First-principles data

r²SCAN+rVV10 run on GdInBr6 in C2, #5 finished: d_NN(In–Br) = 2.69 Å, d_NN(Gd–Br) = 2.83 Å
DFT (r2SCAN) run on YSi on Si(110), with segregated As finished: interfacial energy = 0.67 J/m²
PET-MAD-S 1.6+D3(BJ) (machine-learned potential) run on C6H22Br4N2Sn in P-1, #2, at 2 GPa finished: average volume per atom = 10 Å³ per atom
DFT (r2SCAN) run on LaZrNO2 in I2_12_12_1, #24 finished: directional harmonic mean hole mass ⟨1/m_h*⟩⁻¹ = 1.263 m_0
r²SCAN with spin–orbit coupling run on Fr2HfTe3O12 in R-3m, #166 finished: VB spin splitting = 0.00 meV, valence-band linear Rashba/Dresselhaus spin-splitting coefficient = 0.00 eV Å, conduction-electron spin splitting = 0.00 meV, spin-splitting coefficient α_CB = 0.00 eV Å
DFT (r2SCAN) run on LaUZn2Sb2O2 in P4mm finished: E_f = -1.7 eV atom⁻¹
r²SCAN+rVV10 run on Bi4Si3O12(100) covered by orthorhombic BiVO4(010) finished: work of interfacial separation = 0.67 J/m², shortest film–substrate distance = 1.99 Å, interface dipole Δ = 0.58 eV
hybrid DFT (HSE06) run on Hf2N2Se in Immm finished: calculated electronic band gap = 2.9 eV
r²SCAN+rVV10 run on C7H5BrN2 in P2_1/c, #14 finished: carbon 2p occupation number per atom = 2.7, C 2p-band center vs. VBM (occupied states) = -4.99 eV, hydrogen 1s occupation number per atom = 0.7, H 1s-band center vs. VBM (occupied states) = -6.61 eV, nitrogen 2p occupation number per atom = 3.6, N 2p-band center vs. VBM (occupied states) = -4.97 eV
DFT (LDA) run on Zn3SnS4 in P4/mmm finished: E_f = -0.7 eV atom⁻¹
hybrid DFT (HSE06) run on MgInAlTe4 in I-4, #82 finished: calculated electronic band gap = 2.3 eV
DD-RSH-CAM run on Sr2HfS4 in Pbam, #55 finished: calculated electronic band gap = 2.8 eV
hybrid DFT (HSE06) run on KNa4SbO5 in C2/m, #12 finished: calculated electronic band gap = 3.0 eV
r²SCAN+U run on manganese(II) metasilicate in C2/c, #15 finished: E_f = -2.7 eV atom⁻¹; vs measured: MnSiO3 (P-1): formation enthalpy = -1320.9 kJ/mol (298 K)
r²SCAN with spin–orbit coupling run on BaCaMgAs2 in Cmc2_1, #36, free holes (remark: The undoped crystal's own electrons and holes change the coefficient by 10 μV/K or more up to 10¹⁸ per cm³ at 900 K, and the second set's often at heavier doping and lower temperature too. Those values hang on the gap, and on giving electrons and holes the same relaxation time. r2SCAN usually makes a gap too narrow. HSE06 gives these bands a gap of 1.19 eV) finished: 600 K Seebeck coefficient when doped to 1e+18 carriers per cubic centimeter = 521 uV/K, 600 K Seebeck coefficient when doped to 1e+19 carriers per cubic centimeter = 326 uV/K, 600 K Seebeck coefficient when doped to 1e+20 carriers per cubic centimeter = 157 uV/K, 600 K Seebeck coefficient when doped to 1e+21 carriers per cubic centimeter = 58 uV/K
DFT (r2SCAN) run on ZrPt2Ag in P4/mmm finished: DOS at the Fermi level (SOC included) = 0.27 per eV per atom
DFT (r2SCAN) run on Sc2Mg2AgAu2Zn in P-4m2, #115 finished: orbital-resolved DOS at E_F for Sc 3d (eV⁻¹ per Sc atom) = 1.21, orbital-resolved DOS at E_F for Ag 4d (eV⁻¹ per Ag atom) = 0.059, orbital-resolved DOS at E_F for Au 5d (eV⁻¹ per Au atom) = 0.078, orbital-resolved DOS at E_F for Zn 3d (eV⁻¹ per Zn atom) = 0.011
DFT (r2SCAN) run on cubic cobalt monogermanide finished: EFG V_zz (Co) = -1.98 ×10²¹ V/m², Co quadrupolar asymmetry parameter η_Q = 0.71, unsigned quadrupole coupling constant (QCC) of Co = 20.1 MHz, highest nuclear quadrupole resonance frequency of cobalt = 4.08 MHz, EFG V_zz (Ge) = -7.91 ×10²¹ V/m², Ge quadrupolar asymmetry parameter η_Q = 0.03
DFT (r2SCAN) run on Mo3Co3Al2 in R32, Pb substituting for Al, 1 in 8 finished: density of states N(E) averaged over approximately E_F ± 0.4 eV = 0.879 states/eV per atom
r²SCAN+rVV10 run on LaVSb3 in Pbcm, #57 finished: lanthanum 5d occupation number per atom = 2.2, normalized first moment of the occupied La 5d projected density of states about E_F = -2.73 eV, lanthanum 4f occupation number per atom = 0.2, normalized first moment of the occupied La 4f projected density of states about E_F = -1.61 eV, vanadium 3d occupation number per atom = 4.0, normalized first moment of the occupied V 3d projected density of states about E_F = -1.42 eV
DFT (r2SCAN) run on LaMnFeSi2 in I-4m2, #119 (remark: metallic, and in good metals electrons carry most of the heat) finished: bulk/shear modulus ratio = 1.27, longitudinal elastic wave velocity (v_l) = 5.72 km s⁻¹, transverse sound velocity = 3.54 km s⁻¹, average sound speed v_avg = 3.91 km s⁻¹, Debye temp. = 447 K, κ_L,min = 1.0 W/(m K)
r²SCAN with HSE06 band edges run on zinc-blende GeSi, Cr-for-Ge substitution (Cr(Ge)) finished: (0/−) charge transition level above the VBM = 0.68 eV, (0/−) charge transition level below the CBM = 0.41 eV
DFT (PBEsol) run on Cu37Ga9Si6 in R3m, #160 finished: net spin moment = 0.0 Bohr magnetons per atom
DFT (r2SCAN) run on Li4Pr3Ge4 in Immm, #71 finished: imaginary dielectric function ε_2 (interband only) at 0.5 eV = 24, imaginary dielectric function ε_2 (interband only) at 0.75 eV = 18, imaginary dielectric function ε_2 (interband only) at 1 eV = 15, imaginary dielectric function ε_2 (interband only) at 1.25 eV = 14, imaginary dielectric function ε_2 (interband only) at 1.5 eV = 15, imaginary dielectric function ε_2 (interband only) at 2 eV = 16
DFT (r2SCAN) run on Os2GeSi2 in Pbcn, #60, (021) surface finished: VBM depth below vacuum = 4.7 eV
PET-OMAD-S (machine-learned potential) run on NaAlGeSe4 in I-4, #82 finished: E_f = -0.7 eV atom⁻¹
DFT (r2SCAN) run on CaTi4O9 in P4/n finished: optical dielectric constant calculated with r2SCAN = 4.12
r²SCAN+rVV10 with HSE06 band edges run on CaAl2Si2-type BaMg2As2, K-for-Ba substitution (K(Ba)), in the growth that favours it most finished: ΔH_f (E_F = E_VBM + E_g/2) = -0.15 eV
DFT (r2SCAN) run on BaMgO2 in P3_121, #152 finished: bulk/shear modulus ratio = 2.03, longitudinal elastic wave velocity (v_l) = 5.50 km s⁻¹, transverse sound velocity = 3.00 km s⁻¹, average sound speed v_avg = 3.35 km s⁻¹, Debye temp. = 388 K, κ_L,min = 0.97 W/(m K)
r²SCAN+U run on Sr2NiOsO6 in R-3, #148 finished: m(Ni) = 1.74 μB, m(Os) = 0.92 μB, m(O) = 0.11 μB
DFT (r2SCAN) run on CaCuIn6 in P4/mmm, #123 finished: density of states at the Fermi energy = 0.31 per eV per atom
r²SCAN+U run on Ni2Al2O2(AsO3)(AsO4) in P2_1/m, #11 finished: E_f = -2.0 eV atom⁻¹